DFT results

r2SCAN gives the niobium oxide NbO2 (I41/amd, tetragonal) a cell volume of 141.8 Å³ and a number of formula units Z of 4.

r2SCAN+U gives the barium chromium uranium oxide Ba2CrUO6 (Fm-3m, cubic) a cell volume of 576.8 Å³ and a number of formula units Z of 4.

rVV10 predicts that Sb4Se3 (Pnma, orthorhombic) has a conventional cell volume of 917.4 Å³, a number of atoms in the cell of 28 and a volume per atom of 32.76 Å³.

PBEsol predicts that Al (Fm-3m) (remark: doubtful) has a unit-cell volume of 64.93 Å³, a number of atoms in the cell of 4 and a volume per atom of 16.23 Å³.

r2SCAN predicts that Sc4PS2 (Cmcm, orthorhombic) has a unit-cell volume of 525.7 Å³ and a number of formula units Z of 4.

r2SCAN+SOC gives AuCuGa2Te2Se2 (C2, monoclinic) a unit cell volume (16 atoms) of 412.6 Å³ and a volume per atom of 25.79 Å³.

SevenNet-0 (machine-learned potential) gives the magnesium indium gallium oxide MgIn3Ga2O8 (Imm2, orthorhombic) a unit cell volume (Z = 2) of 359.4 Å³.

PET-OMat-S (machine-learned potential) gives ordered Cd0.5Zn0.5Se (P-4m2, tetragonal) a unit cell volume (4 atoms) of 106.5 Å³.

HSE06 predicts that beta-cristobalite SiO2 (I-42d, tetragonal) has a volume of the unit cell of 185.6 Å³ and a number of atoms in the cell of 12.

r2SCAN predicts that the barium rhodium nitride Ba2RhN2 (I4/mmm, tetragonal) has a volume of the conventional unit cell of 224.1 Å³ and a number of formula units Z of 2.

r2SCAN+rVV10 gives the barium titanium oxide Ba2TiO4 (I4/mmm, tetragonal) a conventional cell volume of 211.7 Å³ and a number of formula units Z of 2.

r2SCAN predicts that the indium aluminum antimonide In3AlSb4 (P3m1, trigonal) has a conventional cell volume of 269.6 Å³, a number of formula units Z of 1 and a volume per atom of 33.70 Å³.

r2SCAN predicts that LuPdZn2 intermetallic (F-43m, cubic) has a cell volume (16 atoms) of 272.2 Å³ and a volume per atom of 17.01 Å³.

r2SCAN gives the calcium iridium silicide Ca2Ir2Si (C2/c, monoclinic) a cell volume (20 atoms) of 403.6 Å³.

r2SCAN predicts that the tungsten nickel nitride W3Ni2N (P4132, cubic) has a cell volume (24 atoms) of 290.6 Å³.

PET-MAD-S 1.6 (machine-learned potential) gives InBPAs (Pmm2, orthorhombic) a unit cell volume of 75.68 Å³ and a number of formula units Z of 1.

r2SCAN predicts that URhGa5 intermetallic (P4/mmm, tetragonal) has a unit-cell volume of 126.6 Å³ and a number of formula units Z of 1.

EAM (force field) gives L10 NiPt (P4/mmm) a cell volume V of 25.22 Å³ and a number of formula units Z of 1.

LDA gives MgZnSiGeO6 (Cm, monoclinic) a conventional cell volume of 171.7 Å³ and a number of atoms in the cell of 20.

HSE06 gives BeNH (P4/nmm, tetragonal) a unit cell volume (6 atoms) of 46.98 Å³.

PET-OMat-S (machine-learned potential) gives NbVAu8 intermetallic (Cmmm, orthorhombic) a unit cell volume of 349.9 Å³ and a number of formula units Z of 2.

PBEsol predicts that SiGa (I-4m2) has a cell volume V (Z = 2) of 67.13 Å³.

PBEsol predicts that the indium gallium aluminum antimonide In3GaAlSb5 (R3m, rhombohedral) has a unit cell volume (hexagonal axes) of 968.5 Å³ and a number of formula units Z of 3.

HSE06 gives the rubidium palladium hydride Rb2PdH4 (I4/mmm, tetragonal) a cell volume (Z = 2) of 304.3 Å³.

optB88-vdW predicts that ZrCu3S4 (P-43m) has a conventional cell volume (8 atoms) of 173.0 Å³.

PBE+D3 predicts that inverse spinel MgIn2S4 (Imma, orthorhombic) has a unit cell volume (28 atoms) of 617.4 Å³.

PBEsol gives Ca2Pb4Se3S3 (Pmmm, orthorhombic) a conventional cell volume of 315.0 Å³ and a number of atoms in the cell of 12.

r2SCAN gives NiAg2Ir4 intermetallic (Cm, monoclinic) a cell volume (Z = 2) of 201.6 Å³.

r2SCAN+rVV10 gives the strontium sulfide Sr2S (P4/nmm, tetragonal) a conventional cell volume of 217.8 Å³ and a number of formula units Z of 2.

PET-MAD-S 1.6 (machine-learned potential) gives PtAu (Pm-3m) a volume of the unit cell of 33.18 Å³ and a number of atoms in the cell of 2.

r2SCAN+rVV10 gives the magnesium palladium oxide MgPdO3 (R-3, rhombohedral) a conventional cell volume (hexagonal axes) of 312.9 Å³ and a number of formula units Z of 6.

WC predicts that ordered Mg0.25Zn0.75Se (P-43m, cubic) has a unit cell volume of 186.3 Å³, a number of atoms in the cell of 8 and a volume per atom of 23.29 Å³.